Computed values

Task: estimate the DFT (r2SCAN) result for K2SnCl2F4 [I4/mmm].
Answer: cell volume V 418.3 Å³ and number of atoms in the cell 18

Task: estimate the DFT (PBEsol) result for monoclinic HfSn₂GeSi₂N₈ [Pm].
Answer: cell volume V (Z = 1) 189.3 Å³

Task: estimate the r2SCAN+rVV10 result for monoclinic Zr₃AsTe₃ [Cm].
Answer: cell volume V (Z = 2) 367.1 Å³

Task: estimate the r2SCAN+D4 result for trigonal Sr₂TeI₂ [P3̄m1].
Answer: cell volume V (5 atoms) 214.0 Å³

Task: estimate the PET-MAD-S 1.6 (machine-learned potential) result for trigonal Ga₈P₃As₂Sb₃ [P3m1].
Answer: cell volume V 384.2 Å³ and number of formula units Z 1

Q: What does AM05 give for orthorhombic NbMoAs₂ [Imm2]?
A: The cell volume V (Z = 2) is 131.0 Å³.

Q: What does DFT (r2SCAN) give for trigonal Co₂CdGe₂ [P3̄m1]?
A: The cell volume V is 74.11 Å³ and the number of formula units Z is 1.

Task: estimate the DFT (r2SCAN) result for monoclinic Ba₂Cd₃O₅ [C2/m].
Answer: cell volume V (Z = 8) 1310 Å³

Q: What does DFT (r2SCAN) give for cubic NaMgSb [F4̄3m]?
A: The cell volume V is 333.4 Å³ and the number of atoms in the cell is 12.

Task: estimate the DFT (r2SCAN) result for tetragonal LaZrSb [I4/mmm].
Answer: cell volume V 339.7 Å³ and number of formula units Z 4

Task: estimate the SevenNet-l3i5 (machine-learned potential) result for orthorhombic Ag₂POF₅ [Imm2].
Answer: cell volume V (Z = 2) 307.6 Å³

Task: estimate the MS2 result for cubic LaAl₆ [Pm3̄m].
Answer: cell volume V 218.9 Å³ and number of formula units Z 1

Task: estimate the DFT (PBE) result for orthorhombic LiZr₂NiIn [Cmmm].
Answer: cell volume V (20 atoms) 370.1 Å³

Q: What does PBEsol+D3(BJ) give for trigonal arsenic sulfoiodide (AsSI) [P3m1]?
A: The cell volume V is 73.18 Å³, the number of atoms in the cell is 3 and the volume per atom is 24.39 Å³.

Task: estimate the r2SCAN+rVV10 result for rhombohedral carbon oxysulfide (COS) [R3m].
Answer: cell volume V (hexagonal axes) 178.2 Å³ and number of atoms in the cell 9

Task: estimate the DFT (r2SCAN) result for triclinic In₄TeSe₅ [P1].
Answer: cell volume V (10 atoms) 283.6 Å³

Task: estimate the DFT (r2SCAN) result for cubic Na₃Sc₂V₃O₁₂ [Ia3̄d].
Answer: cell volume V (Z = 8) 1981 Å³

Task: estimate the r2SCAN+D4 result for orthorhombic Hg₄SF₂ [Pnn2].
Answer: cell volume V 293.3 Å³, number of formula units Z 2 and volume per atom 20.95 Å³

Q: What does DFT (PBEsol) give for orthorhombic CsScSeTe [Pmm2]?
A: The cell volume V (Z = 1) is 171.0 Å³.

Task: estimate the r2SCAN+rVV10 result for monoclinic CoIr₂S₅ [C2/c].
Answer: cell volume V (32 atoms) 512.3 Å³

Q: What does DFT (r2SCAN) give for tetragonal Rh₅Ir₃AuBe [P4mm]?
A: The cell volume V (Z = 1) is 136.0 Å³ and the volume per atom is 13.60 Å³.

Task: estimate the hybrid DFT (HSE06) result for rhombohedral NBT (NaBiTi₂O₆) [R3].
Answer: cell volume V (hexagonal axes, Z = 3) 351.3 Å³

Q: What does SCAN give for cubic germanium monotelluride [Fm3̄m]?
A: The cell volume V is 209.9 Å³ and the number of formula units Z is 4.

Task: estimate the hybrid DFT (HSE06) result for CuAu2Zn [P4/mmm].
Answer: cell volume V (Z = 1) 61.26 Å³

Task: estimate the MACE-MPA-0 (machine-learned potential) result for triclinic Ta₄O₅S₅ [P1̄] (remark: doubtful: it relaxed to a cell whose proportions differ from the given one's by over 8%).
Answer: cell volume V 322.7 Å³ and number of atoms in the cell 14

Q: What does DFT (r2SCAN) give for β-HfB₂O₅?
A: The cell volume V (Z = 4) is 271.7 Å³ and the volume per atom is 8.490 Å³.

Task: estimate the MACE-MPA-0 (machine-learned potential) result for KScZr2O6 [P4/mmm].
Answer: cell volume V 141.0 Å³, number of atoms in the cell 10 and volume per atom 14.10 Å³

Q: What does PET-OMAD-S (machine-learned potential) give for trigonal InAlNAs [P3m1]?
A: The cell volume V is 224.8 Å³ and the number of atoms in the cell is 12.

Task: estimate the r2SCAN+rVV10 result for orthorhombic Tl₂SeOF₄ [Cmcm].
Answer: cell volume V (Z = 4) 558.7 Å³ and volume per atom 17.46 Å³

Task: estimate the r2SCAN+D4 result for trigonal palladium ditelluride (PdTe₂) [P3̄m1].
Answer: cell volume V 73.71 Å³ and number of formula units Z 1

Q: What does DFT (PBEsol) give for tetragonal copper gallium ditelluride (CuGaTe₂) [P4/mmm]?
A: The cell volume V (4 atoms) is 87.57 Å³ and the volume per atom is 21.89 Å³.

Task: estimate the SevenNet-0+D3(BJ) (machine-learned potential) result for orthorhombic Al₄GeSnO₁₀ [Amm2].
Answer: cell volume V (32 atoms) 337.8 Å³